| Crystal | Space group | Method | Result |
|---|---|---|---|
| Zr2AgC | #166 | r2SCAN | ε1 at 633 nm -2.3; absorptive part ε2 of the complex permittivity for 633 nm light 9.1 |
| Mg5HgSSe5 | #146 | PET-MAD-S 1.6 (machine-learned potential) | frequency of the lowest Γ-point optical mode (negative values denote imaginary frequencies) 42.55 cm⁻¹ |